DFT results

HSE06 gives Ba2Ag3PdZn4 [C222] (remark: doubtful: a label or description may not fit the structure that was computed) an energy of mixing from BaAg2Zn2 and BaPd2Zn2 in the I4/mmm structure of 6.383 meV/atom.